Computed values

According to r²SCAN, layered CrLiO₂ has a volume of the conventional unit cell (hexagonal axes, Z = 3) of 104.0 Å³. At the rev-vdW-DF2 level, beta-O in R-3m, no. 166 shows a conventional cell volume (hexagonal axes) of 107.3 Å³ and a number of atoms in the cell of 6.